CuInSeS in I2₁2₁2₁, superlattice, 1/1 stacking by GGA-PBEsol -> formation energy -0.5 eV/atom
CsSb₄O₆Br in P6/mmm, Mössbauer hyperfine parameters of 121Sb by r2SCAN+rVV10 -> isomer shift at Sb nuclei (InSb standard) -2.17 mm/s, quadrupolar coupling constant at the Sb nucleus 13.76 mm/s, antimony electric field gradient (Vzz) -31.4 ×10²¹ V/m², EFG asymmetry parameter η at the Sb site 0.00
K₂Sn₂Se₅ in C2/c, calculated at 300 K by r2SCAN+rVV10 -> phonon frequency below which 50% of the heat is carried for a grain size of 100 nm 27 cm-1, phonon frequency below which 90% of the heat is carried for a grain size of 100 nm 97 cm-1
Rb3Nb3O6(BO3)2 in P31m by r²SCAN -> electron DOS effective mass 0.85 m_0, effective conduction band density of states (300 K) 2e+19 cm^-3, energy offset of the second conduction band from the first 0.28 eV, effective mass of holes 7.2 m_0, valence-band density-of-states effective mass 13 m_0, valence band effective density of states Nv at room temperature 1.2e+21 cm^-3
VCr₃ in Fm3̄m by r²SCAN -> average Bader volume per V atom 11.5 Å^3, average Bader volume per Cr atom 13.3 Å^3
Sr₂PtH₆ in Cmce by r²SCAN -> F_vib(50 K) 130 meV atom⁻¹, F_vib(100 K) 127 meV atom⁻¹, F_vib(200 K) 117 meV atom⁻¹, F_vib(298 K) 102 meV atom⁻¹, F_vib(600 K) 30 meV atom⁻¹, F_vib(1000 K) -110 meV atom⁻¹
LuRuGe in Pnma by r²SCAN -> magnitude of the Ru quadrupole coupling constant 46.1 MHz, max. NQR freq. (Ru) 13.2 MHz, germanium electric field gradient (Vzz) 5.84 ×10²¹ V/m², EFG asymmetry parameter η at the Ge site 0.07, magnitude of the Ge quadrupole coupling constant 27.7 MHz, max. NQR freq. (Ge) 4.61 MHz
Nb(110) on LaScO3(001) (orthorhombic perovskite structure) by r2SCAN+rVV10 -> interlayer distance at the interface 1.85 angstrom
NiIrB in Fdd2 by r²SCAN -> bulk resistivity times mean free path along the axis where the product is largest 22.9 ×10⁻¹⁶ Ω m², transport spin polarization 18 %
2H-molybdenum diselenide by B3LYP (remark: it relaxed far from the starting structure) -> static dielectric constant κ 8; vs measured: static permittivity = 17.8 (2H, in the basal plane, infrared reflectivity)
EuPtSb in Pnma by r²SCAN -> computed band gap 0.0 eV
Y₂Ni₃IrGa₄ in P4̄m2 by r²SCAN -> DOS at the Fermi level (SOC included) 0.60 per eV per atom
silver metagermanate(011) slab in P2₁2₁2₁, Ag-terminated, with half a layer of Ag and O beneath by r²SCAN -> scalar surface stress ½ Tr f (positive if tensile) -0.1 N/m
h-boron nitride in P6₃/mmc, Al_B by PBE0 (remark: some electrons of Al_B(-2) may be the host's own) -> E(0/-2) - E_VBM 5.55 eV
Rb3Y3NpSe8 in R-3m by r2SCAN+rVV10 -> magnetic moment 0.0 μB per atom
Th₃Bi₂N₂ in C2/m by r2SCAN+rVV10 -> mean Bader charge on thorium atoms 2.10 e, mean Bader charge on bismuth atoms -1.38 e, mean Bader charge on nitrogen atoms -1.77 e
Sr₂TeI₂ in P3̄m1 by r2SCAN+rVV10 -> F_vib(50 K) 14 meV atom⁻¹, F_vib(100 K) 5 meV atom⁻¹, F_vib(200 K) -28 meV atom⁻¹, F_vib(298 K) -74 meV atom⁻¹, F_vib(600 K) -258 meV atom⁻¹, F_vib(1000 K) -563 meV atom⁻¹
Y4Si2O7S3 in I41/amd, N on S's site, site 16f at 0.35 0 0 by r2SCAN with HSE06 band edges -> full width at half maximum of the emission band at room temperature for electron capture at charge 0 0.57 eV
Sr4AsI5 in C2/m by GGA-PBEsol -> formation energy -1.8 eV/atom
Ba₂ScTaS₆ in P2₁/c, negative charge carriers (e⁻) by HSE06 + spin-orbit coupling -> thermopower at room temperature for a doping level of 1e+18 cm⁻³ -541 μV K⁻¹, thermopower at room temperature for a doping level of 1e+19 cm⁻³ -354 μV K⁻¹, thermopower at room temperature for a doping level of 1e+20 cm⁻³ -189 μV K⁻¹, thermopower at room temperature for a doping level of 1e+21 cm⁻³ -43 μV K⁻¹
CsPuH₂Br₈ in P1̄ by r2SCAN+rVV10 -> magnetic moment 0.0 μB per atom
LaScTe₂ in R3m by r2SCAN+rVV10 -> size of the spin moment per scandium atom with spin-orbit interaction included 0.15 μ_B
ZrVO4 in P2/c by r2SCAN+U -> V/N 10 Å3/atom
WO₂(TeO₃) in Cc, negative charge carriers (e⁻) by HSE06 + spin-orbit coupling -> maximum power factor per unit relaxation time (PF/τ) at room temperature 22 ×10¹⁰ W/(m K² s), maximum power factor per unit relaxation time (PF/τ) at 600 K 38 ×10¹⁰ W/(m K² s), maximum power factor per unit relaxation time (PF/τ) at 900 K 44 ×10¹⁰ W/(m K² s)